According to HSE06, Cu4Hg2Si2Te7S in P1 has an energy of mixing from Cu2HgSiS4 and Cu2HgSiTe4 in the Pmn21 structure of 14.66 meV/atom.